Calculated properties

1. tetragonal AgCd2GaSe4 (I-42m): r²SCAN V/N 26.8 Å³ per atom
2. Ag3SnF7 (Cm): r²SCAN V/N 14.2 Å³ per atom
3. cubic CuHf4Se4S4 (F-43m): r²SCAN V/N 23.4 Å³ per atom
4. monoclinic Ge5H10N2Te2 (C2/c), external pressure of 6 GPa: r2SCAN+rVV10 V/N 12.5 Å³ per atom
5. orthorhombic KBa4(BO3)3 (Ama2): r²SCAN V/N 15.7 Å³ per atom
6. triclinic CaMnBr5Cl (P1): rVV10 V/N 29.1 Å³ per atom
7. monoclinic ordered Mg0.6Hg0.4O (C2/m): GGA-PBEsol V/N 11.4 Å³ per atom
8. monoclinic RbCdI2Cl (P21/m): r2SCAN+rVV10 V/N 37.9 Å³ per atom